Calculations on ScAgGa (Imm2) with r2SCAN yield a compression modulus of 94 GPa.

In experiments on SbO2 (Pna21), the bulk modulus is 143 GPa (α). With r2SCAN, we obtain for cervantite (antimony tetroxide) a compression modulus of 106 GPa.

Calculations on vacancy-ordered double perovskite cesium tellurium chloride with r2SCAN yield a compression modulus of 12 GPa.

With r²SCAN+U+rVV10, we obtain for triclinic Mn(H₂PO₄)₂·4H₂O (P-1, #2) a compression modulus of 34 GPa.

Calculations on orthorhombic Bi₂Se₂S (Pnma, #62) with r²SCAN+rVV10 yield a compression modulus of 36 GPa.

With r2SCAN, we obtain for tetragonal neodymium vanadate (NdVO₄) (I4₁/amd, #141) a compression modulus of 127 GPa.

With r²SCAN+U, we obtain for monoclinic CoAu₂F₈ (P2₁/c, #14) a compression modulus of 27 GPa.

Calculations on orthorhombic Li₆MnO₄ (Pnma, #62) with r²SCAN+U yield a compression modulus of 89 GPa.

Calculations on monoclinic IrSnTe₄ (P2/m, #10) with HSE06+D3(BJ) yield a compression modulus of 73 GPa.

Calculations on hexagonal BaSrSn (P-62m, #189) with r2SCAN yield a compression modulus of 26 GPa.

With r2SCAN, we obtain for monoclinic Mg₃In₂O₆ (C2/m, #12) a compression modulus of 133 GPa.

With r2SCAN, we obtain for tetragonal YTi₂CoIr (I4mm, #107) a compression modulus of 141 GPa.